Formula; Space group; Functional; c-axis electron effective mass [m0]; Effective mass of electrons along the crystallographic b axis [m0]; Conduction-band effective mass along a [m0]
La₃YFe₄O₁₂; Pm; r2SCAN+U; 6.2; 17; 34